Calculated properties

MACE-MPA-0 (machine-learned potential) gives CoZn3N in P4/mmm, No. 123 a unit cell volume of 65.61 Å³, a number of atoms in the cell of 5 and a volume per atom of 13.12 Å³.

LDA gives GeSi3 in P-6m2 a cell volume V (8 atoms) of 161.4 Å³.

PET-MAD-S 1.6 (machine-learned potential) predicts that AlPd2Ir2As in P4mm, No. 99 has a cell volume V of 93.69 Å³, a number of formula units Z of 1 and a volume per atom of 15.61 Å³.

MACE-MPA-0 (machine-learned potential) gives AlVO4 in Fd-3m a unit-cell volume (48 atoms) of 547.0 Å³.